Computed values

r²SCAN+rVV10 run on SiGe(110) [F4̄3m]/ThOSe(001) [P4/nmm] finished: work of interfacial separation = 0.75 J m-2, shortest nearest-neighbour distance across the interface = 2.42 angstrom, interface dipole = 0.29 eV
r²SCAN+rVV10 run on P4/nmm LaOBr(001) on P-43n Ag3PO4(100) finished: work of interfacial separation = 0.714 J m-2, shortest nearest-neighbour distance across the interface = 2.62 angstrom, interface dipole = -0.0509 eV
r²SCAN+rVV10 run on BaF₂(111) [Fm3̄m]/HfS₂(0001) [P3̄m1] finished: work of interfacial separation = 0.232 J m-2, shortest nearest-neighbour distance across the interface = 3.01 angstrom, interface dipole = 0.203 eV
r²SCAN+rVV10 run on ZrPtGe(001) [Pnma]/Ba₃P₁₄(011) [P2₁/c] (remark: this method failed a lab check: work of separation) finished: work of interfacial separation = 1.12 J m-2
r²SCAN+rVV10 run on Tm₂O₂S(011̄1) [P3̄m1]/BaMoO₄(101) [I4₁/a] finished: work of interfacial separation = 0.69 J m-2, shortest nearest-neighbour distance across the interface = 2.38 angstrom, interface dipole = 2.57 eV
r²SCAN+rVV10 run on Cu(111) on Pd₂Si(101̄1) finished: work of separation (WoS) = 2.77 J m-2, work of adhesion (limited to the metal's work of cohesion) = 2.77 J m-2, wetting angle = 60 °, vertical distance across the interface = 1.74 angstrom
r²SCAN+rVV10 run on Ni₃P(110) [I4̄]/MgAg(100) [Pm3̄m] finished: work of interfacial separation = 2.22 J m-2, shortest nearest-neighbour distance across the interface = 2.40 angstrom, contact potential difference Φ(Ni₃P) − Φ(MgAg) = 1.39 eV
r²SCAN+rVV10 run on Ca₃SiO(110) [Pnma]/CaF₂(111) [Fm3̄m], fit 3 finished: work of interfacial separation = 0.627 J m-2, shortest nearest-neighbour distance across the interface = 2.35 angstrom, interface dipole = 0.696 eV
r²SCAN+rVV10 run on Rb₂CaH₄(001) [I4/mmm]/Si(100) [Fd3̄m] finished: work of interfacial separation = 0.68 J m-2, shortest nearest-neighbour distance across the interface = 1.54 angstrom, interface dipole = -2.48 eV
r²SCAN+rVV10 run on two-layer Nb₂PdS₆ slab (remark: this method failed a lab check: work of separation) finished: interlayer separation energy = 0.347 J m-2
r²SCAN+rVV10 run on CdP₂(100) [Pna2₁]/Y₃TaO₇(010) [C222₁] finished: work of interfacial separation = 0.688 J m-2, shortest nearest-neighbour distance across the interface = 2.15 angstrom, interface dipole = 0.0880 eV
r²SCAN+rVV10 run on CaO(100) [Fm3̄m]/Sc₂O₃(100) [Ia3̄] finished: work of interfacial separation = 1.36 J m-2, shortest nearest-neighbour distance across the interface = 1.98 angstrom, interface dipole = -0.116 eV
r²SCAN+rVV10 run on Fm-3m VH2(110) on P21/c La2SiO5(010) (remark: this method failed a lab check: work of separation) finished: work of interfacial separation = 1.40 J m-2
r²SCAN+rVV10 run on LiF(100) [Fm3̄m]/RbTmS₂(0001) [R3̄m] finished: work of interfacial separation = 0.142 J m-2, shortest nearest-neighbour distance across the interface = 3.00 angstrom, interface dipole = 0.108 eV
r²SCAN+rVV10 run on TmOI(001) [P4/nmm]/BaMoO₄(001) [I4₁/a] finished: work of interfacial separation = 0.32 J m-2, shortest nearest-neighbour distance across the interface = 3.37 angstrom, interface dipole = -0.20 eV
r²SCAN+rVV10 run on Tl(0001) [P6₃/mmc]/LaGaO₃(110) [Pnma] (remark: this method failed a lab check: work of separation) finished: work of interfacial separation = 0.47 J m-2
r²SCAN+rVV10 run on Nb₂GaC(0001) [P6₃/mmc]/YTaO₄(001) [P2/c] (remark: this method failed a lab check: work of separation) finished: work of interfacial separation = 2.33 J m-2
r²SCAN+rVV10 run on FeSn(0001) [P6/mmm]/LaZn₅(0001) [P6/mmm] finished: work of interfacial separation = 3.26 J m-2, shortest nearest-neighbour distance across the interface = 2.53 angstrom, contact potential difference Φ(FeSn) − Φ(LaZn₅) = 0.06 eV
r²SCAN+rVV10 run on V₂GaC(0001) [P6₃/mmc]/BaPd(010) [Cmcm] finished: work of interfacial separation = 1.78 J m-2, shortest nearest-neighbour distance across the interface = 2.53 angstrom, contact potential difference Φ(V₂GaC) − Φ(BaPd) = 2.74 eV
r²SCAN+rVV10 run on KO(111) [Cmce]/Si₂N₂O(110) [Cmc2₁] finished: work of interfacial separation = 1.56 J m-2, shortest nearest-neighbour distance across the interface = 1.68 angstrom, interface dipole = -3.65 eV
r²SCAN+rVV10 run on Ti(0001) on V-ended V₃Si(111) finished: work of separation (WoS) = 4.33 J m-2, work of adhesion (limited to the metal's work of cohesion) = 4.33 J m-2, wetting angle = 37 °, vertical distance across the interface = 1.82 angstrom
r²SCAN+rVV10 run on Ag₂SiO₃(010) [P2₁2₁2₁]/BN(0001) [P6₃/mmc] finished: work of interfacial separation = 0.30 J m-2, shortest nearest-neighbour distance across the interface = 1.63 angstrom, interface dipole = -0.39 eV
r²SCAN+rVV10 run on Zn(0001) on CaF₂(110) (remark: this method failed a lab check: a work of adhesion's change between two substrates) finished: work of separation (WoS) = 0.46 J m-2, work of adhesion (limited to the metal's work of cohesion) = 0.46 J m-2, wetting angle = 101 °
r²SCAN+rVV10 run on MgTe₂(110) [Pa3̄]/Cu₂O(110) [Pn3̄m] finished: work of interfacial separation = 1.30 J m-2, shortest nearest-neighbour distance across the interface = 1.97 angstrom, interface dipole = 0.314 eV